[r²SCAN] orthorhombic Ba2Zn2In (Cmmm): Ba 5d partial density of states at the Fermi level per eV per Ba atom = 0.69, Zn 3d partial density of states at the Fermi level per eV per Zn atom = 0.005, In 5s partial density of states at the Fermi level per eV per In atom = 0.036, In 5p partial density of states at the Fermi level per eV per In atom = 0.83
[r²SCAN] Y8Pt (P-62m): d(log moment)/d(log volume) = 2.92, hydrostatic bulk modulus = 46.1 GPa
[r²SCAN+rVV10 shifted to the HSE06 gap] triclinic C14H15N3O4 (P-1): index of refraction at 589 nm for light polarized 13° from the c-axis = 1.54, refractive index nearly perpendicular to (100) at a wavelength of 589 nm = 1.91, index of refraction at 23° to the b-axis for a wavelength of 589 nm = 2.63
[r²SCAN+rVV10] orthorhombic Eu3TaAs3O (Pnma): spontaneous magnetization = 1.20 T, Fermi-level spin polarization = 98 %
[r²SCAN] SrPd12Si6 (R-3m): C_abs/V of a small sphere in water (400–700 nm) = 21 μm²/μm³, C_abs/V of a small sphere in water (700–1350 nm) = 6.1 μm²/μm³
[r²SCAN] tetragonal SrNiPtGe2 (I-4m2): 11 component of the elastic stiffness tensor in Voigt notation = 155 GPa, 12 component of the elastic stiffness tensor in Voigt notation = 36.9 GPa, 13 component of the elastic stiffness tensor in Voigt notation = 59.1 GPa, 33 component of the elastic stiffness tensor in Voigt notation = 107 GPa, 44 component of the elastic stiffness tensor in Voigt notation = 37.4 GPa, 66 component of the elastic stiffness tensor in Voigt notation = 15.8 GPa
[r²SCAN] hexagonal CaIn2P2 (P6_3/mmc): average Bader charge of Ca = 1.46 e, average Bader charge of In = 0.67 e, average Bader charge of P = -1.39 e
[r²SCAN] La2Ir4PtGe3 (P-4m2) (remark: metallic, and in good metals electrons carry most of the heat): Pugh's ratio B/G = 3.82, vl = 4.19 km s⁻¹, transverse sound velocity = 1.84 km s⁻¹, Debye sound velocity vD = 2.08 km s⁻¹, Debye temperature θD = 233 K, κ_min = 0.62 W m⁻¹ K⁻¹
[r²SCAN+rVV10] (10-10)-oriented trigonal Al7P5Se3 surface (P3m1): γ_surf = 0.89 J m-2
[r²SCAN] orthorhombic Zr2Zn3Ga3 (Pmmm): reflectance at a wavelength of 450 nm = 56 %, reflectance at a wavelength of 550 nm = 53 %, reflectance at a wavelength of 633 nm = 48 %, reflectance at a wavelength of 650 nm = 47 %
[Meep, on r²SCAN] tetragonal PbPd2O4 (I4_1/a): image contrast of the mask's dense lines = 98.6 %, mask ΔBF between two pitches = 6.1 nm
[r²SCAN] monoclinic Ag5Rh2F12 (C2/m): ΔE to next VB (same spin) = 0.03 eV
[HSE] orthorhombic Sr2BiSnS5 (Cmc2_1): bandgap calculated with spin–orbit coupling (SOC) = 0.00 eV
[r²SCAN+U] triclinic Bi6Zn3Fe4O24 (P-1): number of electrons in occupied 6s states per Bi atom = 1.0, VBM-referenced center of mass of the occupied Bi 6s partial DOS = -9.29 eV, number of electrons in occupied 6p states per Bi atom = 1.1, VBM-referenced center of mass of the occupied Bi 6p partial DOS = -4.35 eV, number of electrons in occupied 3d states per Zn atom = 9.9, VBM-referenced center of mass of the occupied Zn 3d partial DOS = -4.70 eV
[r²SCAN+rVV10] monoclinic Tl3Nd2DySe6 (C2/m): electron effective mass me* along the a direction = 0.51 m_e, effective electron mass in the b direction = 0.59 m_e, out-of-plane (⊥ ab) electron effective mass m* = 4.9 m_e
[r²SCAN shifted to the HSE06 gap] La2O2(SO4) (I-42m): static refractive index n(0) = 1.81, high-frequency relative permittivity = 3.26, refractive index at a wavelength of 589 nm = 1.83, long-wavelength birefringence = 0.038, birefringence at a wavelength of 589 nm = 0.041, Abbe number Vd = 53
[r²SCAN+rVV10] triclinic C7H7Cl2NO2S (P-1): energy separation between the two highest valence bands = 0.01 eV
[r²SCAN] hexagonal TbPdZn (P-62m): plasma energy = 3.77 eV, √⟨v_F²⟩ = 3.88 ×10⁵ m/s, interconnect figure of merit ρλ = 14.9 ×10⁻¹⁶ Ω m², minimum unscreened plasma frequency = 3.21 eV, Drude plasma energy (maximum over directions) = 4.70 eV, ρλ product along the best axis = 9.75 ×10⁻¹⁶ Ω m²
[r²SCAN] zircon-type LuPO4 (I4_1/amd), at T = 600 K: frequency at 50% cumulative lattice thermal conductivity for 100 nm grains = 82 cm⁻¹, frequency at 90% cumulative lattice thermal conductivity for 100 nm grains = 289 cm⁻¹
[phonons alone in r²SCAN, at 300 K] orthorhombic La4P3Se (Cmmm): electronic mean free path ℓ at room temperature from r²SCAN, with any spin–orbit coupling correction included = 13.3 nm, r2SCAN electron-phonon resistivity at room temperature, SOC-corrected where applicable = 22.97 micro-ohm cm
[r²SCAN+rVV10] trigonal Rb3CuHg2Cl9 (P-3m1): shortest Cu–Cl bond length = 2.41 Å, shortest Hg–Cl bond length = 2.61 Å, shortest Rb–Cl bond length = 3.59 Å
[HSE06 + SOC] orthorhombic AgBiZnO4 (Imma), electrons as charge carriers: Seebeck coefficient (1e+18 cm⁻³ doping, 600 K) = -258 μV K⁻¹, Seebeck coefficient (1e+19 cm⁻³ doping, 600 K) = -214 μV K⁻¹, Seebeck coefficient (1e+20 cm⁻³ doping, 600 K) = -83 μV K⁻¹
[r²SCAN] Sr2PtIrO6 (C2/m), Ir 4f core level, reference: iridium, in space group 225: initial-state core-level shift = 1.77 eV
[r²SCAN] tetragonal Ag2BeSiS4 (I-4) (remark: signs depend on the cell's orientation): Pockels tensor component r41 = -2.14 pm/V, Pockels tensor component r63 = -1.94 pm/V, Pockels tensor component r13 = -0.51 pm/V, Pockels tensor component r51 = -0.27 pm/V
[r²SCAN+U+rVV10] trigonal MnNpI6 (P-31m): me* in the ab plane = 24 m_e, electron effective mass me* along the c direction = 3.9 m_e
[r²SCAN+U] monoclinic Sr2FeF7 (P2_1/c): 44 component of the elastic stiffness tensor in Voigt notation = 43.1 GPa, 55 component of the elastic stiffness tensor in Voigt notation = 43.6 GPa, 66 component of the elastic stiffness tensor in Voigt notation = 41.2 GPa, 15 component of the elastic stiffness tensor in Voigt notation = -3.5 GPa, 25 component of the elastic stiffness tensor in Voigt notation = -0.6 GPa, 35 component of the elastic stiffness tensor in Voigt notation = 2.3 GPa
[r²SCAN with HSE06 band edges] GaF3 (R-3c), interstitial H, in the growth that favours it most (remark: further charges may be stable): ΔEf(q = +1) with the Fermi energy at the VBM = -3.75 eV, ΔEf(q = -1) with the Fermi energy at the VBM = 9.78 eV
[r²SCAN] trigonal La6Cu6O17 (P312): average phonon frequency of the La atoms = 134 cm⁻¹, average phonon frequency of the Cu atoms = 246 cm⁻¹, average phonon frequency of the O atoms = 382 cm⁻¹
[HSE] tetragonal LaScP (I4/mmm): calculated energy band gap = 0.00 eV
[PET-OMat-S (machine-learned potential)] Sn3NiN (Cmcm): softest optical mode frequency at q = 0 (negative if unstable) = -248.8 cm⁻¹
[r²SCAN] orthorhombic ScZrPt2 (Amm2): mean ε2 over 800–2500 nm (interband only, no Drude term) = 44
[r²SCAN] PdSO4 (P42/m), at 600 K: cubic-to-harmonic force ratio in percent at classical thermal displacements = 19, 4ph percentage of the scattering rate of heat-carrying modes = 23, Wigner coherence term as a percentage of total κL = 5